{"formula": "LiScAgGa", "sg": "No. 119", "xc": "Hartree-Fock+SOC", "unit cell volume (8 atoms) [Å³]": 146.5}
{"formula": "GdNi", "sg": "No. 63", "xc": "BLYP", "conventional cell volume [Å³]": 172.6, "number of atoms in the cell": 8, "volume per atom [Å³]": 21.57}
{"formula": "ordered RhAs0.8P0.2", "sg": "No. 14", "xc": "r2SCAN+rVV10", "cell volume [Å³]": 605.2, "number of atoms in the cell": 40, "volume per atom [Å³]": 15.13}
{"formula": "Zn5Ir6Al", "sg": "No. 71", "xc": "r2SCAN+SOC", "volume of the unit cell [Å³]": 324.2, "number of formula units Z": 2, "volume per atom [Å³]": 13.51}
{"formula": "Mg3RhFeO6", "sg": "C2/c", "xc": "PBE+U", "volume of the unit cell [Å³]": 496.3, "number of formula units Z": 4}
{"formula": "Sr3CoNbN4", "sg": "Pnna", "xc": "DFT-r2SCAN", "cell volume [Å³]": 617.0, "number of atoms in the cell": 36}
{"formula": "MgCd4ZnTe6", "sg": "P3m1", "xc": "DFT-r2SCAN", "volume of the unit cell [Å³]": 406.9, "number of atoms in the cell": 12, "volume per atom [Å³]": 33.90}
{"formula": "Si6Ge5C", "sg": "P1", "xc": "DFT-PBEsol", "cell volume V (24 atoms) [Å³]": 485.0, "volume per atom [Å³]": 20.21}